SrSn2As2 (R-3m)
functional: r²SCAN+rVV10
percentage lattice strain Δa/a at 1% volume dilatation: 0.24
percentage change in lattice constant c for a volume change of 1%: 0.52

amorphous N57.14Si42.86, Ti_i, site-to-site average
functional: hybrid DFT (HSE06)
remark: this method missed its lab check in oxides; a learned potential made the glass
vertical transition level (+3 → +2) relative to the valence band maximum: 1.82 eV
E_C − E_t, vertical transition +3 → +2: 2.39 eV
vertical transition level (+2 → +3) relative to the valence band maximum: -0.02 eV
E_C − E_t, vertical transition +2 → +3: 4.23 eV
vertical transition level (+1 → +2) relative to the valence band maximum: 0.72 eV
E_C − E_t, vertical transition +1 → +2: 3.48 eV

RbCoNpS3 (P21/m)
functional: r²SCAN+rVV10
size of the Co NMR quadrupolar coupling C_Q: 30.6 MHz
highest ν_NQR(Co): 6.51 MHz

Mn2Nb2O7 (C2/m)
functional: r²SCAN+U
pressure derivative of the band gap: -51.1 meV/GPa
theoretical bandgap volume deformation potential α_V: 4.79 eV
theoretical volume deformation potential of the minimum direct band gap: 3.93 eV
slope of ln(magnetic moment) vs. ln(volume): 0.05
bulk modulus: 93.7 GPa

NiIrSi (Pnma)
functional: DFT (LDA)
V/N: 11.8 A^3/atom

KNa(O2)3 (P-1)
functional: DFT (r2SCAN)
formation enthalpy: -0.66 eV atom⁻¹

Sr4Bi2O (I4/mmm), hole carriers
functional: HSE06 with spin–orbit coupling
thermoelectric power (TEP) at 900 K with doping of 1e+18 per cubic centimetre: 527 μV/K
thermoelectric power (TEP) at 900 K with doping of 1e+19 per cubic centimetre: 358 μV/K
thermoelectric power (TEP) at 900 K with doping of 1e+20 per cubic centimetre: 176 μV/K
thermoelectric power (TEP) at 900 K with doping of 1e+21 per cubic centimetre: 45 μV/K

XeC2O4F2 (C2/m)
functional: HSE06+BSE
E_B of the lowest-lying direct exciton: 4.265 eV

CaInNbO5 (C2/c), hole carriers
functional: HSE06 with spin–orbit coupling
maximum PF/τ at 300 K: 13 ×10¹⁰ W/(m K² s)
maximum PF/τ at 600 K: 19 ×10¹⁰ W/(m K² s)
maximum PF/τ at 900 K: 21 ×10¹⁰ W/(m K² s)

Hf2NbIn (Fm-3m)
functional: DFT (r2SCAN)
formation enthalpy: -0.09 eV atom⁻¹

Pb7EuTh8Cl48 (P-3)
functional: r²SCAN+rVV10
remark: the magnetic order is undecided
magnetic moment: 0.11 μ_B/atom

Sr3CoNbO7 (P1)
functional: r²SCAN+U
hull distance: 42 meV atom⁻¹
density ρ: 5.36 g cm⁻³

La3HgO (Imma)
functional: DFT (r2SCAN)
V/N: 25.9 A^3/atom

Pd2AuTe6 (P-31m)
functional: r²SCAN+rVV10
compression modulus: 65 GPa

Pt(111) on Bi2MgO6(101), lattice match 2
functional: r²SCAN+rVV10 with HSE06 band edges
remark: this method failed a lab check: a barrier's change between two metals on one substrate
φ_Bn: -0.668 eV
φ_Bp: 1.74 eV

amorphous (SiO2)0.895(Al2O3)0.072(B2O3)0.033
functional: r²SCAN+rVV10
remark: a learned potential made the glass; this method failed its lab check; its conductivities tend to be low
κ_AF(100 K): 0.464 W/mK
κ_AF(150 K): 0.642 W/mK
κ_AF(200 K): 0.766 W/mK
κ_AF(250 K): 0.856 W/mK
κ_AF(400 K): 1.02 W/mK
κ_AF(500 K): 1.08 W/mK

TiTaCN (P63mc), (10-11) surface plane
functional: DFT (r2SCAN)
surface energy σ: 2.53 J m⁻²

gallium arsenide (GaAs), (C_As–Cu_Ga) defect complex
functional: hybrid DFT (HSE06)
remark: C_As–Cu_Ga(0) may not be converged
total magnetization for charge state q = 0: 3 μB

ScPd5Ga2 (I4/mmm)
functional: DFT (r2SCAN)
distance between the nearest palladium and gallium atoms: 2.57 Å
distance between the nearest scandium and palladium atoms: 2.86 Å

ZrTi4Rh5 (P4/mmm)
functional: DFT (r2SCAN)
(ρλ)_max (worst transport axis): 35.4 ×10⁻¹⁶ Ω m²

K5H4F (R-3m)
functional: DFT-PBEsol
frequency of the lowest Γ-point optical mode (negative values denote imaginary frequencies): 50.51 cm-1
mean clamped-ion dielectric constant: 2.664
static refractive index n(0) averaged over directions: 1.632
refractive index difference n_e − n_o: -0.013

Ti2GaN(0001) on top of hexagonal CdS(10-10)
functional: r²SCAN+rVV10
minimum interfacial distance: 2.42 Å
dipole potential step across the interface: -0.10 eV

HfZrAuZn (P4mm)
functional: DFT (r2SCAN)
density ρ: 11.68 g cm⁻³
mean nearest-neighbour distance: 2.856 Å
a-axis lattice constant: 3.360 Å
lattice parameter c: 6.701 Å
Au-site bond length averaged over the 14 nearest neighbours: 3.121 Å

GdZnGaGe2 (P3m1), (10-12) surface plane
functional: DFT-PBEsol
surface energy σ: 0.87 J m⁻²